We ran r2SCAN meta-GGA on ZnAl2Se2S2 (space group C2) (at 300 K) and found that its phonon thermal conductivity is 11 W m⁻¹ K⁻¹, its isotopically pure κ_ph is 11 W m⁻¹ K⁻¹, its lattice thermal conductivity at a grain size of 100 nm is 4.6 W m⁻¹ K⁻¹, its lattice heat diffusivity is 6.7 mm²/s, its heat capacity at constant volume (C_v) is 1.62 MJ/(m³ K) and its heat-capacity-weighted anharmonic phonon linewidth as a percentage of frequency is 0.84. When monoclinic Sr2Cu(BO3)2 (space group C2/m) (600 K) is calculated with r2SCAN meta-GGA, the κ_L,a is 0.97 W m⁻¹ K⁻¹, the κ_ph ∥ b is 2.4 W m⁻¹ K⁻¹ and the lattice thermal conductivity along the c axis is 1.8 W m⁻¹ K⁻¹. We ran r2SCAN+U on rhombohedral BaNi2(AsO4)2 (space group R-3) (300 K) and found that its κ_L,a is 4.6 W m⁻¹ K⁻¹, its κ_ph ∥ b is 4.6 W m⁻¹ K⁻¹ and its lattice thermal conductivity along the c axis is 1.8 W m⁻¹ K⁻¹. When KGdTe4 (space group P4/nbm) (at 600 K) is calculated with r2SCAN+rVV10, the κ_L,a is 0.99 W m⁻¹ K⁻¹, the κ_ph ∥ b is 0.99 W m⁻¹ K⁻¹ and the lattice thermal conductivity along the c axis is 0.35 W m⁻¹ K⁻¹. When rhombohedral GaCrF6 (space group R-3) (300 K) is calculated with r2SCAN+U, the κ_L,a is 11 W m⁻¹ K⁻¹, the κ_ph ∥ b is 11 W m⁻¹ K⁻¹ and the lattice thermal conductivity along the c axis is 18 W m⁻¹ K⁻¹. When rhombohedral NiIn2GeO6 (space group R3) (300 K) is calculated with r2SCAN+U, the phonon thermal conductivity is 11 W m⁻¹ K⁻¹, the isotopically pure κ_ph is 11 W m⁻¹ K⁻¹, the lattice thermal conductivity at a grain size of 100 nm is 5.6 W m⁻¹ K⁻¹, the lattice heat diffusivity is 3.7 mm²/s, the heat capacity at constant volume (C_v) is 2.89 MJ/(m³ K) and the heat-capacity-weighted anharmonic phonon linewidth as a percentage of frequency is 1.7. When monoclinic AgSi2BO6 (space group C2/c) (300 K) is calculated with r2SCAN meta-GGA, the κ_L,a is 3.8 W m⁻¹ K⁻¹, the κ_ph ∥ b is 2.4 W m⁻¹ K⁻¹ and the lattice thermal conductivity along the c axis is 6.0 W m⁻¹ K⁻¹. We ran r2SCAN meta-GGA on NaBa3NbO6 (space group R-3c) (at 600 K) and found that its phonon thermal conductivity is 1.7 W m⁻¹ K⁻¹, its isotopically pure κ_ph is 1.7 W m⁻¹ K⁻¹, its lattice thermal conductivity at a grain size of 100 nm is 1.5 W m⁻¹ K⁻¹, its lattice heat diffusivity is 0.73 mm²/s, its heat capacity at constant volume (C_v) is 2.39 MJ/(m³ K) and its heat-capacity-weighted anharmonic phonon linewidth as a percentage of frequency is 7.0.